DFT results

| crystal | space group | system | functional | n-type carrier mobility at 900 K computed with AMSET [cm²/Vs] | AMSET electron mobility along the second-best axis at 900 K [cm²/Vs] | relative contribution of polar optical phonons to electron scattering in the pure crystal at 900 K [%] | Fröhlich scattering rate for electrons in the pristine material at 900 K [per ps] | electron drift mobility μ computed using AMSET at a carrier density of 10¹⁹ cm⁻³ and 900 K [cm²/Vs] | σ (AMSET, ne = 10¹⁹ cm⁻³, T = 900 K) [S/cm] |
|---|---|---|---|---|---|---|---|---|---|
| orthorhombic Zn3Cs2Se4 | Ibam | temperature: 900, bands: hse06, carriers: electrons, doping: 19 | AMSET without the carriers' screening of phonons (r²SCAN's bands fitted to HSE06's, with spin-orbit coupling) | 20 | 20 | 97 | 346.6 | 19 | 31 |